Calculated properties

| Formula | Space group | Functional | Shortest distance from In to another atom [Å] |
|---|---|---|---|
| InSb (indium antimonide) | C2/m | r²SCAN | 3.231 |